DFT results

Within r2SCAN, NiZn11Ga2 intermetallic (C2/m) is found to have a unit cell volume of 406.3 Å³, a number of atoms in the cell of 28 and a volume per atom of 14.51 Å³. Mo5RuAgAl intermetallic (Pmm2) was studied in PET-OMat-S (machine-learned potential), where its unit cell volume (8 atoms) equals 123.6 Å³. zincblende CdTe (F-43m) was studied in LDA, where its cell volume V equals 268.4 Å³ and its number of atoms in the cell equals 8. Ge6 Pb1 Si4 Sn1 (C222) was studied in SevenNet-l3i5 (machine-learned potential), where its unit cell volume equals 593.7 Å³, its number of atoms in the cell equals 24 and its volume per atom equals 24.74 Å³.